At the r2SCAN meta-GGA level, a chalcopyrite silver aluminum sulfide(101) slab (I-42d) (terminated by Ag over S, from the bulk band edges) shows a surface ionisation energy of 6.09 eV. At the r2SCAN meta-GGA level, AsCa<sub>4</sub>P<sub>11</sub> (P1) (-2% (100) biaxial strain) shows a lattice parameter a of 5.889 Å, a b-axis lattice constant of 7.654 Å, a c of 8.179 Å, a ρ<sub>calc</sub> of 2.741 g cm⁻³, an average nearest-neighbor distance of 2.384 Å and a shortest Ca–neighbor distance in the first coordination shell of 2.928 Å. According to r2SCAN meta-GGA, CaNRhSi (P4/nmm) has a 11 component of the elastic stiffness tensor in Voigt notation of 169 GPa, a 12 component of the elastic stiffness tensor in Voigt notation of 98.5 GPa, a 13 component of the elastic stiffness tensor in Voigt notation of 96.4 GPa, a 33 component of the elastic stiffness tensor in Voigt notation of 253 GPa, a 44 component of the elastic stiffness tensor in Voigt notation of 70.3 GPa and a 66 component of the elastic stiffness tensor in Voigt notation of 86.9 GPa. At the r2SCAN+rVV10 level, Ba4Pd2Bi5 (P2/m) shows a Ba 5p electron count per atom (filled states) of 6.0, an occupied Ba 5p band centre relative to E<sub>F</sub> of -13.88 eV, a Pd 4d electron count per atom (filled states) of 9.6, an occupied Pd 4d band centre relative to E<sub>F</sub> of -2.58 eV, a Bi 6s electron count per atom (filled states) of 1.8 and an occupied Bi 6s band centre relative to E<sub>F</sub> of -10.63 eV. At the r2SCAN meta-GGA level, Ag<sub>6</sub>La<sub>2</sub>Y (P6/mmm) shows a G-modulus of 17.2 GPa, a Young's modulus of 47.3 GPa, a ν of 0.37, a ρ<sub>calc</sub> of 7.88 g cm⁻³, a B of 54.3 GPa and an A^U of 0.65. At the r2SCAN meta-GGA level, Mn3Rh4Sb (I4/mmm) shows a principal component of the electric field gradient at the rhodium site of 2.69 ×10²¹ V/m², a rhodium electric field gradient (EFG) asymmetry parameter of 0.59, a principal component of the electric field gradient at the antimony site of 1.78 ×10²¹ V/m², an antimony electric field gradient (EFG) asymmetry parameter of 0.00, a magnitude of e²qQ/h at the Sb site of 23.3 MHz and a max. NQR freq. (Sb) of 7.00 MHz. At the r2SCAN meta-GGA level, Au<sub>4</sub>CaLaMg<sub>2</sub> (P4/mmm) (remark: elastically unstable) shows a 11 component of the elastic stiffness tensor in Voigt notation of 73.7 GPa, a 12 component of the elastic stiffness tensor in Voigt notation of 80.6 GPa, a 13 component of the elastic stiffness tensor in Voigt notation of 57.0 GPa, a 33 component of the elastic stiffness tensor in Voigt notation of 97.3 GPa, a 44 component of the elastic stiffness tensor in Voigt notation of -6.9 GPa and a 66 component of the elastic stiffness tensor in Voigt notation of 18.2 GPa. At the PET-OMat-S (machine-learned potential) level, Pb<sub>6</sub>S<sub>3</sub>SeTe<sub>2</sub> (C2/m) ([010]–[100] shear strain: +3.6%) shows an elastic strain energy of 4.901 meV atom⁻¹ and a shearing stress of 1.466 GPa.